compound & symmetry & system & functional & remark & result \\
\hline
Pt$_{13}$As$_2$S$_{24}$ & No. 12 & - & DFT (r2SCAN) & - & shear modulus 27 GPa; Young's modulus 69 GPa \\
Mn$_2$IrB$_2$ & No. 65 & - & r2SCAN+rVV10 & - & volume per atom 10.0 Å³ per atom \\
CrIr$_2$Ag & No. 123 & - & DFT (r2SCAN) & - & volume per atom 14.7 Å³ per atom \\
C7H15NaO7Te & P21 & - & r2SCAN+rVV10 & - & occupation n_5s per Te atom 1.4; centre of gravity of the occupied Te 5s states with respect to the top of the valence band -8.45 eV; occupation n_5p per Te atom 2.3; centre of gravity of the occupied Te 5p states with respect to the top of the valence band -3.49 eV \\
InAs$_3$O$_9$ & No. 9 & - & DFT (r2SCAN) & signs depend on the cell's orientation & piezoelectric charge constant (d$_{11}$) -0.2 pC/N; piezoelectric charge constant (d$_{12}$) -0.6 pC/N; piezoelectric charge constant (d$_{13}$) -1.9 pC/N; piezoelectric charge constant (d$_{15}$) -1.9 pC/N; piezoelectric charge constant (d$_{24}$) 8.0 pC/N; piezoelectric charge constant (d$_{26}$) 0.6 pC/N \\
Y$_2$O$_2$Te & No. 139 & at 10 GPa & hybrid DFT (HSE06) & - & calculated band gap E$_g$ 1.79 eV \\
TiAl2 & Cmmm & Si substituting for Al (site 1 of 3), 1 in 24 & DFT (r2SCAN) & - & length of lattice vector a 3.897 Å; lattice constant b 12.08 Å; c-axis lattice parameter 3.980 Å; average distance from the dopant site to its 12 nearest neighbors 2.775 Å; change in cell volume per atom -0.525 % \\
K$_3$PdH$_5$ & No. 127 & conduction-band electrons & HSE06 + spin-orbit coupling & - & peak τ-scaled power factor σS²/τ at 300 K 13 ×10¹⁰ W/(m K² s); peak τ-scaled power factor σS²/τ at 600 K 29 ×10¹⁰ W/(m K² s); peak τ-scaled power factor σS²/τ at 900 K 37 ×10¹⁰ W/(m K² s) \\
La$_3$Ga$_5$SnO$_{14}$ & No. 143 & - & DFT (r2SCAN) & - & formation energy -2.65 eV atom⁻¹ \\
BaNd2PtO5 & P4/mbm & - & DFT (r2SCAN) & - & Δa/a$_0$ in percent at a ΔV/V$_0$ of 1% 0.36; relative change in cell parameter c (%) for a relative volume change of 1% 0.29 \\
C$_{12}$H$_{14}$N$_4$O$_6$Zn & No. 2 & - & r2SCAN+rVV10 & - & valence-band separation E$_{v1}$ − E$_{v2}$ 0.24 eV \\
ScZrN$_2$ & No. 166 & - & DFT (r2SCAN) & - & net magnetization 0.00 μB/atom \\
Ba$_2$Sr$_3$Si$_7$ & No. 189 & - & DFT (r2SCAN) & - & magnitude of e²qQ/h at the Sr site 7.70 MHz; highest pure quadrupole resonance frequency of strontium 1.21 MHz \\
Ti2Co3Zn2 & R-3m & - & DFT (r2SCAN) & - & C11 224 GPa; C12 78.8 GPa; C13 70.9 GPa; C33 239 GPa; C44 22.3 GPa; C14 13.7 GPa \\
CdZnSe$_2$ & No. 160 & - & r2SCAN and r2SCAN+rVV10 & signs depend on the cell's orientation & r33 (ionic) -0.37 pm/V; r22 (ionic) 0.49 pm/V; r51 (ionic) 0.41 pm/V; r13 (ionic) 0.11 pm/V \\
Rb$_3$Pa$_2$UAs$_6$ & No. 12 & - & r2SCAN+rVV10 & - & net magnetization 0.08 μB/atom \\
Sc$_3$AlN$_4$ & No. 139 & +1% biaxial strain in the (001) plane, other dimensions held & DFT (r2SCAN) & - & calculated minimum direct band gap 0.795 eV \\
Pt$_4$Co$_4$Si$_3$Ge & No. 6 & - & PET-OMat-S (machine-learned potential) & without LO-TO splitting & highest optical phonon frequency at Γ 383 cm^-1 \\
LiRuAs & No. 129 & - & DFT (r2SCAN) & - & Bader volume averaged over Li sites 3.8 Å³; Bader volume averaged over Ru sites 18.5 Å³; Bader volume averaged over As sites 26.9 Å³ \\
ScCd$_2$ & No. 191 & on the lattice of ScZn2 & hybrid DFT (HSE06) & - & frequency of the lowest Γ-point optical mode (negative values denote imaginary frequencies) 26.43 cm^-1 \\
chalcopyrite BeSnP$_2$ & - & P-site O & r2SCAN with HSE06 band edges & further charges may be stable & ZPL position for electron capture by a center of charge +1 0.91 eV; classical nonradiative multiphonon (NMP) barrier for electron capture in charge state +1 0.07 eV \\
RbBe$_2$InCl$_6$ & No. 15 & - & r2SCAN+rVV10 & - & volume per atom 27.7 Å³ per atom \\
Rb$_4$K$_2$In$_2$O$_5$ & No. 12 & - & DFT (r2SCAN) & - & energy above hull (E$_{hull}$) 8 meV/atom; E$_{coh}$ 3.22 eV atom⁻¹; density 4.25 g/cm^3 \\
Ti$_5$Te & No. 12 & - & DFT (PBEsol) & - & density 5.92 g/cm^3; ΔE vs. competing phases 43 meV/atom; density of states at the Fermi energy 1.18 per eV per atom \\